Computed values

According to DFT-r2SCAN, Nb5Si3 (pentaniobium trisilicide) (P63/mcm) has a field gradient Vzz (Si) of 3.58 ×10²¹ V/m² and a field gradient's asymmetry (Si) of 0.72.
At the DFT-r2SCAN level, Ca2IrCu (P4/mmm) shows a field gradient Vzz (Ca) of -0.40 ×10²¹ V/m², a field gradient's asymmetry (Ca) of 0.00, a quadrupole coupling size (Ca) of 0.396 MHz, a highest NQR line (Ca) of 0.085 MHz, a field gradient Vzz (Cu) of -0.16 ×10²¹ V/m² and a field gradient's asymmetry (Cu) of 0.00.
At the DFT-r2SCAN level, SrPdAuGe2 (I-4m2) shows a field gradient Vzz (Sr) of -0.99 ×10²¹ V/m², a field gradient's asymmetry (Sr) of 0.00, a quadrupole coupling size (Sr) of 7.28 MHz, a highest NQR line (Sr) of 1.21 MHz, a field gradient Vzz (Pd) of 2.20 ×10²¹ V/m² and a field gradient's asymmetry (Pd) of 0.00.
At the r2SCAN+rVV10 level, C12H10N2PtS2 (C2/c) shows a field gradient Vzz (N) of -3.90 ×10²¹ V/m², a field gradient's asymmetry (N) of 0.16, a quadrupole coupling size (N) of 1.93 MHz, a highest NQR line (N) of 1.52 MHz, a field gradient Vzz (S) of 15.2 ×10²¹ V/m² and a field gradient's asymmetry (S) of 0.56.
According to DFT-r2SCAN, Ca2NiAl3 (R-3m) has a field gradient Vzz (Ca) of 0.33 ×10²¹ V/m², a field gradient's asymmetry (Ca) of 0.00, a quadrupole coupling size (Ca) of 0.328 MHz, a highest NQR line (Ca) of 0.070 MHz, a field gradient Vzz (Ni) of 1.54 ×10²¹ V/m² and a field gradient's asymmetry (Ni) of 0.00.
At the DFT-r2SCAN level, Sc2ZrPd4Si4 (Immm) shows a field gradient Vzz (Sc) of 0.98 ×10²¹ V/m², a field gradient's asymmetry (Sc) of 0.42, a quadrupole coupling size (Sc) of 5.20 MHz, a highest NQR line (Sc) of 1.09 MHz, a field gradient Vzz (Zr) of -2.83 ×10²¹ V/m² and a field gradient's asymmetry (Zr) of 0.45.
According to r2SCAN+rVV10, BaAg2SiTe2S2 (C2) has a field gradient Vzz (Ba) of -2.90 ×10²¹ V/m², a field gradient's asymmetry (Ba) of 0.39, a quadrupole coupling size (Ba) of 16.5 MHz, a highest NQR line (Ba) of 8.47 MHz, a field gradient Vzz (Si) of -2.05 ×10²¹ V/m² and a field gradient's asymmetry (Si) of 0.38.
According to DFT-r2SCAN, RuV3S6 (P6322) has a field gradient Vzz (Ru) of 4.40 ×10²¹ V/m², a field gradient's asymmetry (Ru) of 0.00, a quadrupole coupling size (Ru) of 48.9 MHz, a highest NQR line (Ru) of 14.7 MHz, a field gradient Vzz (S) of 4.01 ×10²¹ V/m² and a field gradient's asymmetry (S) of 0.35.
At the r2SCAN+U+rVV10 level, C6H12K2MnN8O16 (P-1) shows a field gradient Vzz (K) of 0.87 ×10²¹ V/m², a field gradient's asymmetry (K) of 0.40, a quadrupole coupling size (K) of 1.27 MHz, a highest NQR line (K) of 0.653 MHz, a field gradient Vzz (Mn) of 4.75 ×10²¹ V/m² and a field gradient's asymmetry (Mn) of 0.28.
According to r2SCAN+U, MgCr2Ge4O12 (C2) has a field gradient Vzz (Mg) of 1.60 ×10²¹ V/m², a field gradient's asymmetry (Mg) of 0.36, a quadrupole coupling size (Mg) of 7.70 MHz and a highest NQR line (Mg) of 2.25 MHz.
At the DFT-r2SCAN level, Pt3Cu2In (Cmmm) shows a field gradient Vzz (In) of -7.32 ×10²¹ V/m², a field gradient's asymmetry (In) of 0.50, a quadrupole coupling size (In) of 137 MHz and a highest NQR line (In) of 22.3 MHz.
At the DFT-r2SCAN level, Zr2Mo3Cr (R-3m) shows a field gradient Vzz (Zr) of -1.98 ×10²¹ V/m², a field gradient's asymmetry (Zr) of 0.00, a quadrupole coupling size (Zr) of 8.41 MHz, a highest NQR line (Zr) of 2.52 MHz, a field gradient Vzz (Mo) of -4.71 ×10²¹ V/m² and a field gradient's asymmetry (Mo) of 0.53.
At the DFT-r2SCAN level, Sc5Pd4Ge6 (Immm) shows a field gradient Vzz (Pd) of 5.08 ×10²¹ V/m², a field gradient's asymmetry (Pd) of 0.32, a quadrupole coupling size (Pd) of 81.1 MHz and a highest NQR line (Pd) of 23.9 MHz.
At the r2SCAN+rVV10 level, Fr2NaAmI6 (Fm-3m) shows a field gradient Vzz (Fr) of -0.72 ×10²¹ V/m², a field gradient's asymmetry (Fr) of 0.00, a field gradient Vzz (Na) of 0.00 ×10²¹ V/m², a field gradient Vzz (I) of 12.5 ×10²¹ V/m², a field gradient's asymmetry (I) of 0.24 and a quadrupole coupling size (I) of 207 MHz.
According to r2SCAN+rVV10, Cs2Pb2Se3 (C2/c) has a field gradient Vzz (Cs) of 4.81 ×10²¹ V/m², a field gradient's asymmetry (Cs) of 0.53, a quadrupole coupling size (Cs) of 0.399 MHz, a highest NQR line (Cs) of 0.083 MHz, a field gradient Vzz (Pb) of -21.4 ×10²¹ V/m² and a field gradient's asymmetry (Pb) of 0.28.
At the r2SCAN+U+rVV10 level, InCrF6 (C2/m) shows a field gradient Vzz (In) of 9.35 ×10²¹ V/m², a field gradient's asymmetry (In) of 0.70, a quadrupole coupling size (In) of 175 MHz, a highest NQR line (In) of 27.9 MHz, a field gradient Vzz (Cr) of 1.26 ×10²¹ V/m² and a field gradient's asymmetry (Cr) of 0.18.
At the DFT-r2SCAN level, LuTc2 (P63/mmc) shows a field gradient Vzz (Lu) of 0.81 ×10²¹ V/m², a field gradient's asymmetry (Lu) of 0.00, a quadrupole coupling size (Lu) of 68.0 MHz and a highest NQR line (Lu) of 14.6 MHz.
According to DFT-r2SCAN, K2RaPb4 (C2/c) has a field gradient Vzz (K) of 1.62 ×10²¹ V/m², a field gradient's asymmetry (K) of 0.63, a quadrupole coupling size (K) of 2.36 MHz, a highest NQR line (K) of 1.26 MHz and a field gradient Vzz (Ra) of -7.98 ×10²¹ V/m².
According to DFT-r2SCAN, Ca2YRh9 (R-3m) has a field gradient Vzz (Ca) of 0.42 ×10²¹ V/m², a field gradient's asymmetry (Ca) of 0.00, a quadrupole coupling size (Ca) of 0.414 MHz, a highest NQR line (Ca) of 0.089 MHz, a field gradient Vzz (Y) of 7.23 ×10²¹ V/m² and a field gradient's asymmetry (Y) of 0.00.
According to DFT-r2SCAN, Zr2Pt2In (P4/mbm) has a field gradient Vzz (Zr) of 8.62 ×10²¹ V/m², a field gradient's asymmetry (Zr) of 0.44, a quadrupole coupling size (Zr) of 36.7 MHz, a highest NQR line (Zr) of 10.6 MHz, a field gradient Vzz (In) of 8.06 ×10²¹ V/m² and a field gradient's asymmetry (In) of 0.00.
At the r2SCAN+rVV10 level, Hg2TlBr (Cmcm) shows a field gradient Vzz (Tl) of -4.67 ×10²¹ V/m², a field gradient Vzz (Br) of 0.36 ×10²¹ V/m², a field gradient's asymmetry (Br) of 0.67, a quadrupole coupling size (Br) of 2.67 MHz and a highest NQR line (Br) of 1.43 MHz.
According to r2SCAN+rVV10, Pa3Sb4 (I-43d) has a field gradient Vzz (Sb) of -3.62 ×10²¹ V/m², a field gradient's asymmetry (Sb) of 0.00, a quadrupole coupling size (Sb) of 47.5 MHz and a highest NQR line (Sb) of 14.3 MHz.
According to r2SCAN+rVV10, Ag2Te3 (Immm) has a field gradient Vzz (Ag) of 6.37 ×10²¹ V/m² and a field gradient's asymmetry (Ag) of 0.03.
At the DFT-r2SCAN level, Y3ScP4 (P2/c) shows a field gradient Vzz (Sc) of -0.05 ×10²¹ V/m², a field gradient's asymmetry (Sc) of 0.02, a quadrupole coupling size (Sc) of 0.249 MHz and a highest NQR line (Sc) of 0.053 MHz.